Simulation summary

According to r2SCAN meta-GGA, Al3GaPt2Sc2 (space group Cm, no. 8) has a C11 of 219 GPa, a C12 of 80.3 GPa, a C13 of 76.0 GPa, a C22 of 222 GPa, a C23 of 112 GPa and a C33 of 163 GPa.
At the rVV10 level, a sheet of Hf3S4SeTe (space group Cm, no. 8) (1 layer) shows a cleaving energy of 0.3 J/m².
According to r2SCAN meta-GGA, a Zr dopant on an Y site neighboring a Zr dopant on an Y site in bixbyite O3Y2 has an association energy for (Zr_Y–Zr_Y)^{••} formed from Zr_Y^{•} + Zr_Y^{•} (positive = bound) of -0.30 eV, an association energy for (Zr_Y–Zr_Y)^{×} formed from Zr_Y^{×} + Zr_Y^{×} (positive = bound) of 0.21 eV, an association energy for (Zr_Y–Zr_Y)′ formed from Zr_Y′ + Zr_Y^{×} (positive = bound) of 0.18 eV and an association energy for (Zr_Y–Zr_Y)′′ formed from Zr_Y′ + Zr_Y′ (positive = bound) of -0.03 eV.
According to r2SCAN+rVV10, the tetragonal cadmium silicon arsenide (101)/titanium dioxide (110) (P42/mnm) interface has an ideal work of separation (W_sep) of 0.45 J/m², a minimum atom–atom distance between film and substrate of 2.34 Å and an interface dipole potential of -0.26 eV.
At the r2SCAN+rVV10 level, CuInMn2Se4 (space group I-42m, no. 121) shows a rigidity modulus of 17.9 GPa, an E-modulus of 48.7 GPa, a Poisson ratio (ν) of 0.36, a ρ of 5.16 g/cm3, a B of 58.9 GPa and a universal elastic anisotropy index of 0.89.
According to r2SCAN+U, a neutral O vacancy in CaVSiO5 (space group P21/c) (O-rich) has a defect formation enthalpy ΔHf of 3.6 eV.
At the GGA-PBEsol level, Ba2AlNbO6 (space group Fm-3m) shows a cell volume per atom of 12 Å³ per atom.
According to HSE06 hybrid DFT, AlC4Hf2Zr (space group Pmmm, no. 47) has an enthalpy of formation of -0.5 eV/atom.
At the HSE06 with spin–orbit coupling level, holes in BrCs2N3 (space group P4/mbm, no. 127) shows a thermopower at 900 K for a doping level of 1e+18 cm⁻³ of 768 μV K⁻¹, a thermopower at 900 K for a doping level of 1e+19 cm⁻³ of 570 μV K⁻¹, a thermopower at 900 K for a doping level of 1e+20 cm⁻³ of 372 μV K⁻¹ and a thermopower at 900 K for a doping level of 1e+21 cm⁻³ of 177 μV K⁻¹.
According to r2SCAN meta-GGA, Ca2Pd2Sn (space group Fdd2) has an unscreened intraband plasma energy of 1.72 eV, a minimum principal-axis bare plasma energy ħω_p,min of 0.99 eV, an energy of the lowest plasmon mode of 10.47 eV, a localized surface plasmon resonance quality factor −ε1/ε2 at 633 nm of 0.47, a solar absorptance at zero transmittance of 40 % and a visible light transmission (VLT) through a 10 nm film of 35 %.
At the r2SCAN meta-GGA level, Ga2RhSr6 (space group P-62m, no. 189) shows a spectral extent of optical hyperbolicity of 0.00 eV and a ⟨ε2^inter⟩ (800–2500 nm) of 30.
According to HSE06 hybrid DFT, BiO4Sc (space group Cmmm, no. 65) (at 2 GPa) has a cell volume per atom of 13 Å³ per atom.